Computed values

According to r²SCAN, Sr2Cu3AgGe4 [P-4m2] has a distance to the convex hull of 63 meV/atom, a cohesive energy Ec of 3.70 eV atom⁻¹, a Fermi-level density of states of 0.39 per eV per atom, an unenhanced Sommerfeld coefficient γ of 9.2 mJ/(mol K²) and a crystallographic density Dx of 6.62 g/cm^3.
At the r²SCAN level, CrMnFe2N [P4/mmm] shows a distance to the convex hull of 206 meV/atom, a cohesive energy Ec of 4.31 eV atom⁻¹, a Fermi-level density of states of 0.95 per eV per atom, an unenhanced Sommerfeld coefficient γ of 11.20 mJ/(mol K²) and a crystallographic density Dx of 6.72 g/cm^3.
At the r²SCAN level, gold (Au) [Im-3m] shows a distance to the convex hull of 20 meV/atom, a cohesive energy Ec of 3.40 eV atom⁻¹, a Fermi-level density of states of 0.27 per eV per atom, an unenhanced Sommerfeld coefficient γ of 0.63 mJ/(mol K²), a crystallographic density Dx of 18.56 g/cm^3 and a spin-orbit-corrected formation energy per atom of 0.021 eV atom⁻¹. Measurements on Au (Fm-3m) find a cohesive energy of 368 kJ/mol (heat of sublimation). Measurements on Au (ccp, Fm-3m) find a density of 19.32 g/cm³ (293 K). Measurements on Au (fcc, Fm-3m) find a Sommerfeld coefficient of 0.75 mJ/(mol K²).
At the r²SCAN level, BaAg12 [I4/mmm] shows a distance to the convex hull of 19 meV/atom, a cohesive energy Ec of 2.87 eV atom⁻¹, a Fermi-level density of states of 0.27 per eV per atom, an unenhanced Sommerfeld coefficient γ of 8.3 mJ/(mol K²) and a crystallographic density Dx of 9.22 g/cm^3.
At the r²SCAN level, NbGe [P213] shows a distance to the convex hull of 69 meV/atom, a cohesive energy Ec of 5.54 eV atom⁻¹, a Fermi-level density of states of 0.38 per eV per atom, an unenhanced Sommerfeld coefficient γ of 1.80 mJ/(mol K²) and a crystallographic density Dx of 8.12 g/cm^3.
At the r²SCAN level, Sr3Ga2TaO9 [P-3m1] shows a distance to the convex hull of 57 meV/atom, a cohesive energy Ec of 5.73 eV atom⁻¹, a Fermi-level density of states of 0.20 per eV per atom, an unenhanced Sommerfeld coefficient γ of 7.2 mJ/(mol K²), a crystallographic density Dx of 6.61 g/cm^3 and a spin-orbit-corrected formation energy per atom of -2.761 eV atom⁻¹.
According to r²SCAN, BaFeSn3 [I4mm] has a distance to the convex hull of 161 meV/atom, a cohesive energy Ec of 3.55 eV atom⁻¹, a Fermi-level density of states of 0.32 per eV per atom, an unenhanced Sommerfeld coefficient γ of 3.80 mJ/(mol K²), a crystallographic density Dx of 6.75 g/cm^3 and a spin-orbit-corrected formation energy per atom of -0.257 eV atom⁻¹.
According to r²SCAN, PuRhH5 [Immm] has a distance to the convex hull of 0.0 meV/atom, a cohesive energy Ec of 3.35 eV atom⁻¹, a Fermi-level density of states of 0.31 per eV per atom, an unenhanced Sommerfeld coefficient γ of 5.18 mJ/(mol K²), a crystallographic density Dx of 9.23 g/cm^3 and a spin-orbit-corrected formation energy per atom of -0.426 eV atom⁻¹.
According to r²SCAN, ZrPtAl2 [Pnma] has a distance to the convex hull of 79 meV/atom, a cohesive energy Ec of 5.57 eV atom⁻¹, a Fermi-level density of states of 0.14 per eV per atom, an unenhanced Sommerfeld coefficient γ of 1.36 mJ/(mol K²), a crystallographic density Dx of 8.37 g/cm^3 and a spin-orbit-corrected formation energy per atom of -0.927 eV atom⁻¹.
According to r²SCAN, HfNiPdAl [P-3m1] has a distance to the convex hull of 14 meV/atom, a cohesive energy Ec of 5.41 eV atom⁻¹, a Fermi-level density of states of 0.55 per eV per atom, an unenhanced Sommerfeld coefficient γ of 5.20 mJ/(mol K²), a crystallographic density Dx of 9.90 g/cm^3 and a spin-orbit-corrected formation energy per atom of -0.739 eV atom⁻¹.
According to r²SCAN, Ti4PN3 [P63/mmc] has a distance to the convex hull of 54 meV/atom, a cohesive energy Ec of 6.29 eV atom⁻¹, a Fermi-level density of states of 0.28 per eV per atom, an unenhanced Sommerfeld coefficient γ of 5.36 mJ/(mol K²) and a crystallographic density Dx of 5.11 g/cm^3.
At the r²SCAN level, Sc4Rh7Si6 [Im-3m] shows a distance to the convex hull of 0.0 meV/atom, a cohesive energy Ec of 5.95 eV atom⁻¹, a Fermi-level density of states of 0.47 per eV per atom, an unenhanced Sommerfeld coefficient γ of 19.0 mJ/(mol K²) and a crystallographic density Dx of 6.93 g/cm^3.
At the r²SCAN level, Ti3Pd7 [C2/m] shows a distance to the convex hull of 27 meV/atom, a cohesive energy Ec of 4.90 eV atom⁻¹, a Fermi-level density of states of 0.56 per eV per atom, an unenhanced Sommerfeld coefficient γ of 13.3 mJ/(mol K²) and a crystallographic density Dx of 9.89 g/cm^3.
According to r²SCAN, ScTiGa [P4/nmm] has a distance to the convex hull of 10 meV/atom, a cohesive energy Ec of 4.36 eV atom⁻¹, a Fermi-level density of states of 0.60 per eV per atom, an unenhanced Sommerfeld coefficient γ of 4.23 mJ/(mol K²) and a crystallographic density Dx of 4.71 g/cm^3.
At the r²SCAN level, EuNiN [P42/mmc] shows a distance to the convex hull of 0.0 meV/atom, a cohesive energy Ec of 4.70 eV atom⁻¹, a Fermi-level density of states of 0.89 per eV per atom, an unenhanced Sommerfeld coefficient γ of 6.30 mJ/(mol K²) and a crystallographic density Dx of 8.00 g/cm^3.
According to r²SCAN, CaPdIn4 [Cmcm] has a distance to the convex hull of 11 meV/atom, a cohesive energy Ec of 3.16 eV atom⁻¹, a Fermi-level density of states of 0.32 per eV per atom, an unenhanced Sommerfeld coefficient γ of 4.50 mJ/(mol K²) and a crystallographic density Dx of 7.10 g/cm^3.
According to r²SCAN, hcp Fe [P63/mmc] has a distance to the convex hull of 168 meV/atom, a cohesive energy Ec of 4.50 eV atom⁻¹, a Fermi-level density of states of 1.04 per eV per atom, an unenhanced Sommerfeld coefficient γ of 2.44 mJ/(mol K²) and a crystallographic density Dx of 7.62 g/cm^3. Experimentally, it has a density of 8.28 g/cm³ (ϵ (hcp), 300 K, high-pressure phase, extrapolated to zero pressure). Experimentally, Fe (bcc, Im-3m) has a cohesive energy of 99.5 kcal/mol (heat of sublimation). Experimentally, Fe (α, Im-3m) has a Sommerfeld coefficient of 5.02 mJ/(mol K²) (low-temperature heat capacity).
At the r²SCAN level, MnRh2Zn6 [C2/m] shows a distance to the convex hull of 52 meV/atom, a cohesive energy Ec of 2.85 eV atom⁻¹, a Fermi-level density of states of 0.29 per eV per atom, an unenhanced Sommerfeld coefficient γ of 6.03 mJ/(mol K²) and a crystallographic density Dx of 8.76 g/cm^3.
According to r²SCAN, Ba4PtAg3 [Pmm2] has a distance to the convex hull of 34 meV/atom, a cohesive energy Ec of 3.22 eV atom⁻¹, a Fermi-level density of states of 0.70 per eV per atom, an unenhanced Sommerfeld coefficient γ of 13.28 mJ/(mol K²), a crystallographic density Dx of 6.45 g/cm^3 and a spin-orbit-corrected formation energy per atom of -0.397 eV atom⁻¹.
At the r²SCAN level, CaY2Ni4In2 [C2/m] shows a distance to the convex hull of 97 meV/atom, a cohesive energy Ec of 4.12 eV atom⁻¹, a Fermi-level density of states of 0.61 per eV per atom, an unenhanced Sommerfeld coefficient γ of 12.87 mJ/(mol K²) and a crystallographic density Dx of 6.37 g/cm^3.
According to r²SCAN, ScZrCoRh [F-43m] has a distance to the convex hull of 57 meV/atom, a cohesive energy Ec of 5.61 eV atom⁻¹, a Fermi-level density of states of 0.37 per eV per atom, an unenhanced Sommerfeld coefficient γ of 3.48 mJ/(mol K²) and a crystallographic density Dx of 7.38 g/cm^3.
At the r²SCAN level, LaYPd4Sn2 [R-3m] shows a distance to the convex hull of 43 meV/atom, a cohesive energy Ec of 4.74 eV atom⁻¹, a Fermi-level density of states of 0.55 per eV per atom, an unenhanced Sommerfeld coefficient γ of 10.40 mJ/(mol K²), a crystallographic density Dx of 8.81 g/cm^3 and a spin-orbit-corrected formation energy per atom of -0.859 eV atom⁻¹.
According to r²SCAN, ordered Hf2CTe0.5Se0.5 [P-6m2] has a distance to the convex hull of 16 meV/atom, a cohesive energy Ec of 6.80 eV atom⁻¹, a Fermi-level density of states of 0.17 per eV per atom, an unenhanced Sommerfeld coefficient γ of 1.56 mJ/(mol K²), a crystallographic density Dx of 11.74 g/cm^3 and a spin-orbit-corrected formation energy per atom of -1.115 eV atom⁻¹.
According to r²SCAN, B2 YCd [Pm-3m] has a distance to the convex hull of 0.0 meV/atom, a cohesive energy Ec of 2.99 eV atom⁻¹, a Fermi-level density of states of 0.82 per eV per atom, an unenhanced Sommerfeld coefficient γ of 3.88 mJ/(mol K²) and a crystallographic density Dx of 6.40 g/cm^3.
According to r²SCAN, CrNiP [Pnma] has a distance to the convex hull of 0.0 meV/atom, a cohesive energy Ec of 4.45 eV atom⁻¹, a Fermi-level density of states of 0.15 per eV per atom, an unenhanced Sommerfeld coefficient γ of 1.05 mJ/(mol K²) and a crystallographic density Dx of 6.62 g/cm^3.
According to r²SCAN, Ba2NiCuAs2 [P-6m2] has a distance to the convex hull of 44 meV/atom, a cohesive energy Ec of 3.91 eV atom⁻¹, a Fermi-level density of states of 0.42 per eV per atom, an unenhanced Sommerfeld coefficient γ of 5.94 mJ/(mol K²) and a crystallographic density Dx of 6.17 g/cm^3.
At the r²SCAN level, CaLaNi2 [Amm2] shows a distance to the convex hull of 40 meV/atom, a cohesive energy Ec of 4.00 eV atom⁻¹, a Fermi-level density of states of 0.71 per eV per atom, an unenhanced Sommerfeld coefficient γ of 6.72 mJ/(mol K²) and a crystallographic density Dx of 5.51 g/cm^3.
According to r²SCAN, Ag5Au2Al [Pbam] has a distance to the convex hull of 32 meV/atom, a cohesive energy Ec of 3.20 eV atom⁻¹, a Fermi-level density of states of 0.25 per eV per atom, an unenhanced Sommerfeld coefficient γ of 4.72 mJ/(mol K²), a crystallographic density Dx of 11.72 g/cm^3 and a spin-orbit-corrected formation energy per atom of -0.107 eV atom⁻¹.
At the r²SCAN level, Li2SrYF8 [I-4] shows a distance to the convex hull of 92 meV/atom, a cohesive energy Ec of 4.88 eV atom⁻¹, a Fermi-level density of states of 0.85 per eV per atom, an unenhanced Sommerfeld coefficient γ of 24.1 mJ/(mol K²) and a crystallographic density Dx of 3.67 g/cm^3.
At the r²SCAN level, CaCu3Al2 [Cmmm] shows a distance to the convex hull of 12 meV/atom, a cohesive energy Ec of 3.79 eV atom⁻¹, a Fermi-level density of states of 0.37 per eV per atom, an unenhanced Sommerfeld coefficient γ of 5.28 mJ/(mol K²) and a crystallographic density Dx of 4.91 g/cm^3.
At the r²SCAN level, V4AlC2 [Cmcm] shows a distance to the convex hull of 101 meV/atom, a cohesive energy Ec of 5.84 eV atom⁻¹, a Fermi-level density of states of 0.55 per eV per atom, an unenhanced Sommerfeld coefficient γ of 9.10 mJ/(mol K²) and a crystallographic density Dx of 5.36 g/cm^3.
At the r²SCAN level, Zr5RhSb3 [P63/mcm] shows a distance to the convex hull of 47 meV/atom, a cohesive energy Ec of 5.44 eV atom⁻¹, a Fermi-level density of states of 0.87 per eV per atom, an unenhanced Sommerfeld coefficient γ of 18.45 mJ/(mol K²), a crystallographic density Dx of 8.05 g/cm^3 and a spin-orbit-corrected formation energy per atom of -0.827 eV atom⁻¹.